Calculated properties

Crystal  Space group  Functional  Result
Na2PuSnSe4  P2/m  r2SCAN+rVV10  unit cell volume 205.6 Å³; number of formula units Z 1; volume per atom 25.70 Å³
MgZnLa2In2  Immm  PET-MAD-S 1.6 (machine-learned potential)  unit cell volume 323.5 Å³; number of formula units Z 2